DFT results

cubic diamond (C), nitrogen-vacancy (NV) center by HSE -> (+/0) CTL above the VBM 0.87 eV, donor ionization energy (+/0) 4.43 eV, acceptor ionization energy (0/-) 2.60 eV, (0/-) CTL below the CBM 2.70 eV, (-/2-) CTL above the VBM 4.89 eV, (-/2-) CTL below the CBM 0.41 eV
CaGaSb (Cmcm) by r²SCAN+rVV10 -> ħω_p 1.27 eV, √⟨v_F²⟩ 4.53 ×10⁵ m/s, resistivity–mean free path product (ρλ) 149 ×10⁻¹⁶ Ω m², min. plasma freq. 0.82 eV, largest principal plasma frequency 1.81 eV, resistivity × MFP along the best axis 82.5 ×10⁻¹⁶ Ω m²
La-Mg-Co compound La2MgCo2 (Cmmm, no. 65) by r²SCAN -> shortest Co–Co distance 2.25 Å, closest La–Co contact distance 3.02 Å, closest Mg–Co contact distance 3.19 Å
Mn4Ni4Pt5 (I4/m) by r²SCAN -> Fermi-level density of states g(E_F) in the presence of SOC 0.80 per eV per atom, cohesive energy E_c including the spin-orbit interaction 4.75 eV per atom
ThNI (P4/nmm, no. 129) by r²SCAN+rVV10 -> formation energy per atom -2.06 eV per atom
monoclinic TaS3 (P21/m, no. 11) by r²SCAN+rVV10 -> shear modulus 32.3 GPa, Young's modulus of elasticity 79.0 GPa, Poisson ratio 0.22, ρ 6.14 g cm⁻³, bulk modulus 41.0 GPa, universal anisotropy factor A_U 2.3; vs experiment: density = 6.2 g/cm³ (monoclinic, X-ray diffraction); TaS3 (orthorhombic, C2221): Young's modulus = 350 GPa (298 K, along chain axis, vibrating reed)
GaAl7O12 (gallium aluminum oxide) (R-3, no. 148), substitutional N impurity at the O site, site 18f at 0.0 0.16 0.25, in the growth that favours it most by r²SCAN with HSE06 band edges -> defect formation energy at the valence band maximum (q = +3) -0.20 eV, defect formation energy at the valence band maximum (q = +1) 1.83 eV, defect formation energy at the valence band maximum (q = 0) 3.10 eV, defect formation energy at the valence band maximum (q = -1) 6.10 eV
Ag2ThF6 (Immm) by HSE -> calculated lowest direct bandgap 4.29 eV, calculated band gap with SOC 4.20 eV, calculated minimum direct band gap with spin-orbit coupling 4.20 eV
Al0.0625Ga0.9375Sb/In0.875Al0.125As on a (001) In0.875Al0.125As substrate by HSE06 + spin-orbit coupling -> electron barrier from Al0.0625Ga0.9375Sb into In0.875Al0.125As -0.834 eV, hole barrier from Al0.0625Ga0.9375Sb into In0.875Al0.125As 0.704 eV, calculated E_g(Al0.0625Ga0.9375Sb) 0.697 eV, calculated E_g(In0.875Al0.125As) 0.567 eV
C3H6N8O (P21/c, no. 14) by r²SCAN+rVV10 -> calculated lowest direct bandgap 3.43 eV
YCr2C2 (yttrium chromium carbide) (Fddd, no. 70) by r²SCAN -> density of states at the Fermi level 0.37 per eV per atom
Rb2TlAlF6 (Fm-3m) by r²SCAN -> energy above the convex hull 14 meV per atom, cohesive energy of the solid 4.42 eV per atom, ρ 4.90 g cm⁻³, energy of formation including the spin-orbit interaction -3.159 eV per atom